First-principles data

- tetragonal MgHg4Se5 [I-4m2]: GW (G₀W₀@HSE06) computed band gap E_g 0.56 eV
- monoclinic Gd4ZrO4Se4 [C2/m]: HSE computed band gap E_g 1.80 eV